Computed values

a-HfO2–La2O3–Y2O3 (73.4 mol% HfO2, 22.2 mol% La2O3, 4.4 mol% Y2O3); r2SCAN (remark: a learned potential made the glass); static k value 21.464
a-SiO2–MgO–TiO2 (56 mol% SiO2, 39 mol% MgO, 5 mol% TiO2); r2SCAN (remark: a learned potential made the glass); static k value 7.312